DFT results

In2Ti5O12 [C2/m], gap: HSE06, wavelength: 248, period: 100, width: 30, height: 150 by r²SCAN with the gap of HSE06, with independent particles → optical constant n of the film at a wavelength of 248 nm 2.84, film extinction coefficient at 248 nm 1.22
BaSrMgMoO6 [F-43m], gap: HSE06, wavelength: 248, period: 100, width: 30, height: 150 by PBEsol with the gap of HSE06, with independent particles → optical constant n of the film at a wavelength of 248 nm 2.56, film extinction coefficient at 248 nm 1.51